Calculated properties

## Ti₆WZn₅ (Cmmm)
r2SCAN meta-GGA results
energy above hull: 20 meV/atom
cohesive energy: 3.83 eV/atom
states at Fermi level: 0.72 per eV per atom
unenhanced Sommerfeld coefficient: 20.4 mJ/(mol K²)
density: 7.16 g/cm³
formation energy with spin-orbit coupling: -0.205 eV/atom

## La2RuIn (Amm2)
r2SCAN meta-GGA results
energy above hull: 69 meV/atom
cohesive energy: 4.57 eV/atom
states at Fermi level: 0.68 per eV per atom
unenhanced Sommerfeld coefficient: 6.40 mJ/(mol K²)
density: 7.35 g/cm³

## Ca₃Al₂Ge₄ (C2/m)
r2SCAN meta-GGA results
energy above hull: 63 meV/atom
cohesive energy: 3.76 eV/atom
states at Fermi level: 0.36 per eV per atom
unenhanced Sommerfeld coefficient: 7.56 mJ/(mol K²)
density: 3.69 g/cm³

## UWB₄ (Pbam)
r2SCAN meta-GGA results
energy above hull: 0.0 meV/atom
cohesive energy: 6.91 eV/atom
states at Fermi level: 0.38 per eV per atom
unenhanced Sommerfeld coefficient: 5.46 mJ/(mol K²)
density: 12.17 g/cm³
formation energy with spin-orbit coupling: -0.561 eV/atom

## Pt₃In (I4/mmm)
r2SCAN meta-GGA results
energy above hull: 33 meV/atom
cohesive energy: 5.26 eV/atom
states at Fermi level: 0.67 per eV per atom
unenhanced Sommerfeld coefficient: 6.32 mJ/(mol K²)
density: 17.88 g/cm³
formation energy with spin-orbit coupling: -0.369 eV/atom
lab value: Pt3In (Cu3Au type, Pm-3m): Sommerfeld coefficient 8.28 mJ/(mol K²); Pt3In (yixunite, Pm-3m): density 18.33 g/cm³

## GdPd₂O₄ (I4₁/a)
r2SCAN meta-GGA results
energy above hull: 0.0 meV/atom
cohesive energy: 5.13 eV/atom
states at Fermi level: 0.46 per eV per atom
unenhanced Sommerfeld coefficient: 7.49 mJ/(mol K²)
density: 8.53 g/cm³

## BaCaAu (Pbca)
r2SCAN meta-GGA results
energy above hull: 11 meV/atom
cohesive energy: 3.11 eV/atom
states at Fermi level: 0.80 per eV per atom
unenhanced Sommerfeld coefficient: 5.70 mJ/(mol K²)
density: 5.73 g/cm³
formation energy with spin-orbit coupling: -0.609 eV/atom

## ZrTiGa₆ (P4/mmm)
r2SCAN meta-GGA results
energy above hull: 62 meV/atom
cohesive energy: 3.82 eV/atom
states at Fermi level: 0.47 per eV per atom
unenhanced Sommerfeld coefficient: 8.88 mJ/(mol K²)
density: 7.10 g/cm³

## Dy₃Al₂ (P4₂/mnm)
r2SCAN meta-GGA results
energy above hull: 15 meV/atom
states at Fermi level: 0.69 per eV per atom
unenhanced Sommerfeld coefficient: 8.10 mJ/(mol K²)
density: 7.02 g/cm³
net moment without 4f moments: 0.00 μB per formula unit
lab value: Dy3Al2 (phase not stated): density 7.135 g/cm³ (X-ray density)

## HfMoZn₄ (F-43m)
r2SCAN meta-GGA results
energy above hull: 0.0 meV/atom
cohesive energy: 3.18 eV/atom
states at Fermi level: 0.41 per eV per atom
unenhanced Sommerfeld coefficient: 5.76 mJ/(mol K²)
density: 10.07 g/cm³
formation energy with spin-orbit coupling: -0.205 eV/atom

## Zr₁₀RhSb₅ (I422)
r2SCAN meta-GGA results
energy above hull: 11 meV/atom
cohesive energy: 5.47 eV/atom
states at Fermi level: 0.65 per eV per atom
unenhanced Sommerfeld coefficient: 24.6 mJ/(mol K²)
density: 7.76 g/cm³
formation energy with spin-orbit coupling: -0.781 eV/atom

## Pd₅Pt₂Cu (Immm)
r2SCAN meta-GGA results
energy above hull: 0.0 meV/atom
cohesive energy: 4.54 eV/atom
states at Fermi level: 1.54 per eV per atom
unenhanced Sommerfeld coefficient: 29.12 mJ/(mol K²)
density: 14 g/cm³
formation energy with spin-orbit coupling: -0.072 eV/atom